First-principles data

| crystal | space group | method | Heyd–Scuseria–Ernzerhof (HSE06) bulk modulus B [GPa] | HSE06 shear modulus G [GPa] | E (HSE06) [GPa] |
|---|---|---|---|---|---|
| orthorhombic NiLi2O2 | Immm | HSE06 hybrid DFT | 110 | 59 | 150 |
| orthorhombic UHgO4 | Cmmm | HSE06 hybrid DFT | 56 | 26 | 69 |
| ilmenite-type LiAsO3 | R-3 | HSE06 hybrid DFT | 99 | 48 | 124 |
| tetragonal AuTlF4 | I4/mcm | HSE06 hybrid DFT | 18 | 6 | 17 |
| hexagonal WB2P4 | P63mc | HSE06 hybrid DFT | 171 | 139 | 329 |